First-principles data

## YNi3Rh2 [#191]
PBE results
remark: another spin order may be lower
magnetic moment: 1.81 μB/formula unit

## KGeBrCl2 [#62]
r2SCAN results
magnetic moment: 0.00 μB/formula unit

## KCuScF6 [C2]
r2SCAN results
magnetic moment: 1.00 μB/formula unit

## Fe3Sn4 [#12]
r2SCAN results
magnetic moment: 0.00 μB/formula unit

## La2Fe5C4 [Fmmm]
r2SCAN results
magnetic moment: 2.93 μB/formula unit

## La3Cu2Si3 [#63]
r2SCAN results
magnetic moment: 0.00 μB/formula unit

## FePd2Se2 [Ibam]
HSE06 results
remark: other calculations of this phase find no net moment
magnetic moment: 2.30 μB/formula unit

## La5Si3O13 [#176]
r2SCAN results
magnetic moment: 0.00 μB/formula unit

## Te4I2Br2 [#8]
r2SCAN+rVV10 results
magnetic moment: 0.00 μB/formula unit

## WS2 [P31m]
r2SCAN+rVV10 results
magnetic moment: 0.00 μB/formula unit

## Cs2CaBr6 [#10]
r2SCAN+rVV10 results
magnetic moment: 0.00 μB/formula unit

## YCu4Zn [P-6m2]
PBE results
magnetic moment: 0.00 μB/formula unit

## TiVIn [#107]
rSCAN results
remark: another spin order may be lower
magnetic moment: 1.79 μB/formula unit

## YbS2 [#70]
r2SCAN+D4 results
remark: the magnetic order is undecided
magnetic moment: 0.47 μB/formula unit

## Ce2(CN2)NCl [#65]
r2SCAN results
magnetic moment: 2.00 μB/formula unit

## PdTeCl [#62]
HSEsol results
magnetic moment: 0.00 μB/formula unit

## Fe2CoPtNi4 [#47]
PBEsol results
remark: another spin order may be lower
magnetic moment: 10.24 μB/formula unit

## Ho2CrO5 [Pnma]
r2SCAN+U results
remark: 4f moments left out
magnetic moment: 0.00 μB/formula unit

## LaGaAl3 [I4mm]
r2SCAN results
magnetic moment: 0.00 μB/formula unit

## Ti3VO8 [#115]
LAK results
remark: another spin order may be lower
magnetic moment: 1.00 μB/formula unit

## NaCrSe2 [#166]
WC results
magnetic moment: 3.0 μB/formula unit

## CoIrAl2 [#123]
r2SCAN results
magnetic moment: 0.00 μB/formula unit

## wurtzite CuI
HSE06 results
magnetic moment: 0.00 μB/formula unit

## Sc12C5O [#12]
r2SCAN results
magnetic moment: 1.11 μB/formula unit